First-principles data

* orthorhombic LaFeO3 in Pnma: r²SCAN cell volume V 242.8 Å³, number of formula units Z 4
* rhombohedral Ga7 Te10 in R32, no. 155: r²SCAN volume of the conventional unit cell (hexagonal axes, Z = 6) 3326 Å³
* rhombohedral Br1 Cl4 Na5 in R-3m, no. 166: r²SCAN unit cell volume (hexagonal axes) 686.4 Å³, number of formula units Z 3
* rhombohedral B2 Ba1 O6 Zr1 in R-3c, no. 167: HSE06 conventional cell volume (hexagonal axes) 791.4 Å³, number of atoms in the cell 60, volume per atom 13.19 Å³
* B2 LaAg: LDA volume of the unit cell 51.01 Å³, number of atoms in the cell 2
* trigonal B1 In1 P1 Sb1 in P3m1, no. 156: r²SCAN cell volume V (Z = 1) 87.42 Å³
* C26H16Se2 in P2/c: r2SCAN+D3(BJ) conventional cell volume (Z = 2) 935.9 Å³
* monoclinic Al6 In1 P4 Sb3 in Cm, no. 8: PET-OMat-S+D3(BJ) (machine-learned potential) conventional cell volume (Z = 2) 677.6 Å³, volume per atom 24.20 Å³
* Pt4InSn in Amm2: r²SCAN volume of the conventional unit cell 202.4 Å³, number of atoms in the cell 12, volume per atom 16.87 Å³
* Mn3O2F2 in P-4m2: r2SCAN+U unit cell volume (Z = 1) 92.33 Å³
* rhombohedral Li2 O2 in R-3, no. 148: r²SCAN unit cell volume (hexagonal axes) 388.8 Å³, number of formula units Z 9
* orthorhombic Fe2 Pb1 Sn2 V1 in Cmmm, no. 65: r²SCAN volume of the unit cell (Z = 2) 236.2 Å³, volume per atom 19.69 Å³
* monoclinic Ba2 Ca3 Mg6 Sr1 in C2/m, no. 12: HSE06 conventional cell volume (Z = 2) 864.0 Å³
* cubic I3 Rb1 in Pa-3, no. 205: r2SCAN+rVV10 unit cell volume 725.1 Å³, number of atoms in the cell 16
* rhombohedral Ca2 Ge3 O8 in R-3m, no. 166: HSE06 unit cell volume (hexagonal axes) 454.7 Å³, number of formula units Z 3
* tetragonal Ge3 Sn1 in P-4m2, no. 115: PBE conventional cell volume 107.6 Å³, number of formula units Z 1
* tetragonal Ge2 Nb1 Sc1 Te2 in P4mm, no. 99: PBEsol unit cell volume 121.2 Å³, number of formula units Z 1
* HfSe3 in P21/m: rVV10 conventional cell volume (8 atoms) 195.4 Å³
* monoclinic B1 Ga1 N4 Y2 in Pm, no. 6: PBE conventional cell volume 98.01 Å³, number of formula units Z 1
* hexagonal In1 P3 Sc2 in P-6m2, no. 187: PBEsol unit-cell volume 115.9 Å³, number of atoms in the cell 6
* orthorhombic C1 Ga5 in Aem2, no. 39: r²SCAN cell volume V 2529 Å³, number of formula units Z 24
* orthorhombic Ga2 Ge1 Ni3 in Imma, no. 74: r²SCAN unit cell volume (24 atoms) 331.9 Å³, volume per atom 13.83 Å³
* monoclinic Fr2 H6 K3 Rb1 in Cm, no. 8: r²SCAN volume of the conventional unit cell (24 atoms) 650.2 Å³
* triclinic H1 K1 Mn2 O4 in P-1, no. 2: r2SCAN+U+rVV10 volume of the conventional unit cell 176.0 Å³, number of atoms in the cell 16, volume per atom 11.00 Å³